First-principles data

We ran MACE-MPA-0 (machine-learned potential) on KLaBaS₃ (space group Cmcm) and found that its lowest zone-center optical phonon frequency (negative if imaginary) is 40.98 cm-1.
We ran DFT (r2SCAN) on InZnPTe (space group R3m) and found that its lowest zone-center optical phonon frequency (negative if imaginary) is 49.44 cm-1.